r2SCAN+rVV10 gives Ca3SiO(110)/hexagonal MoS2(0001) an ideal work of separation of 0.83 J m-2, a d_min (film–substrate) of 2.34 angstrom and an interface dipole potential of -1.96 eV.
r2SCAN+rVV10 predicts that Ca(111) on ScB2(10−11) (aluminium diboride structure) has an ideal work of separation of 1.79 J m-2, a Wad (capped at 2γ_metal) of 1.12 J m-2, an equilibrium contact angle of 0 ° and an interface spacing of 2.29 angstrom.
r2SCAN+rVV10 gives Fm-3m Ag(111) on C2/c Ba2ZnO3(010), fit 2 (remark: this method failed a lab check: work of separation) an ideal work of separation of 0.542 J m-2.
r2SCAN+rVV10 gives P63/mmc Nb2AlC(0001) on P63/mmc AlTi4N3(0001) an ideal work of separation of 5.89 J m-2, a d_min (film–substrate) of 2.98 angstrom and a contact potential difference Φ(Nb2AlC) − Φ(AlTi4N3) of 0.0804 eV.
r2SCAN+rVV10 gives F-43m ZnS(110) on I-42d CuInS2(110) an ideal work of separation of 1.27 J m-2, a d_min (film–substrate) of 2.29 angstrom and an interface dipole potential of -0.0327 eV.
r2SCAN+rVV10 gives R-3m BaSiF6(11-20) on R-3m RbDyO2(0001) an ideal work of separation of 0.21 J m-2, a d_min (film–substrate) of 2.89 angstrom and an interface dipole potential of 0.13 eV.
r2SCAN+rVV10 gives Y2O3(110)/rhombohedral LaAlO3(11-20) an ideal work of separation of 2.32 J m-2, a d_min (film–substrate) of 1.87 angstrom and an interface dipole potential of -1.26 eV.
r2SCAN+rVV10 gives Pd7Se4(100)/MgS(100) (remark: this method failed a lab check: work of separation) an ideal work of separation of 1.04 J m-2.
r2SCAN+rVV10 gives cubic ZnS(110)/GdGaO3(001), coincidence cell 2 an ideal work of separation of 1.37 J m-2, a d_min (film–substrate) of 1.98 angstrom and an interface dipole potential of 0.962 eV.
r2SCAN+rVV10 predicts that Ta2AlC(0001)/InSb(111)A (remark: this method failed a lab check: work of separation) has an ideal work of separation of 3.05 J m-2.
r2SCAN+rVV10 gives ThRh3(100)/BaO(100) (remark: this method failed a lab check: work of separation) an ideal work of separation of 1.56 J m-2.
r2SCAN+rVV10 gives Im-3m Li(110) on Pmmn Cu3Ge(100) an ideal work of separation of 1.88 J m-2, a d_min (film–substrate) of 2.41 angstrom and a contact potential difference Φ(Li) − Φ(Cu3Ge) of -1.59 eV.
r2SCAN+rVV10 gives cubic CdSe(110)/PbO(100) an ideal work of separation of 0.25 J m-2, a d_min (film–substrate) of 3.64 angstrom and an interface dipole potential of 0.25 eV.
r2SCAN+rVV10 gives P63/mmc GaSe(0001) on R-3m Sb2Te3(0001) an ideal work of separation of 0.22 J m-2, a d_min (film–substrate) of 3.72 angstrom and an interface dipole potential of -0.05 eV.
r2SCAN+rVV10 predicts that rhombohedral GeTe(11-20)/Si2CN4(100) has an ideal work of separation of 0.64 J m-2, a d_min (film–substrate) of 1.92 angstrom and an interface dipole potential of -0.85 eV.
r2SCAN+rVV10 gives Na(110)/AlB2(10-11), coincidence cell 3 an ideal work of separation of 1.09 J m-2, a d_min (film–substrate) of 2.69 angstrom and a contact potential difference Φ(Na) − Φ(AlB2) of -1.56 eV.
r2SCAN+rVV10 predicts that Ir3Ge7(100)/Bi2OS2(001) (remark: this method failed a lab check: work of separation) has an ideal work of separation of 0.70 J m-2.
r2SCAN+rVV10 predicts that hexagonal Co(0001)/InGaAs2(100) [zincblende (110)] (remark: this method failed a lab check: work of separation) has an ideal work of separation of 1.94 J m-2.
r2SCAN+rVV10 predicts that Li(110)/PaAs(100) has an ideal work of separation of 1.29 J m-2, a d_min (film–substrate) of 2.56 angstrom and a contact potential difference Φ(Li) − Φ(PaAs) of 0.00294 eV.
r2SCAN+rVV10 gives Ta2C(01-11)/Hf2S(0001) an ideal work of separation of 4.25 J m-2, a d_min (film–substrate) of 2.34 angstrom and a contact potential difference Φ(Ta2C) − Φ(Hf2S) of 0.05 eV.
r2SCAN+rVV10 gives R-3c Ni3C(01-12) on Fm-3m Au(111), fit 2 an ideal work of separation of 3.11 J m-2, a d_min (film–substrate) of 2.45 angstrom and a contact potential difference Φ(Ni3C) − Φ(Au) of -0.371 eV.
r2SCAN+rVV10 gives C2/m NbSb2(001) on I-42m Zr3GeO8(001) (remark: this method failed a lab check: work of separation) an ideal work of separation of 1.78 J m-2.
r2SCAN+rVV10 gives PbS(100)/Ba2SnO4(001), coincidence cell 2 an ideal work of separation of 0.502 J m-2, a d_min (film–substrate) of 2.47 angstrom and an interface dipole potential of 1.61 eV.
r2SCAN+rVV10 predicts that cubic ZnS(100)/MgIn2S4(100) has an ideal work of separation of 1.74 J m-2, a d_min (film–substrate) of 2.33 angstrom and an interface dipole potential of 0.661 eV.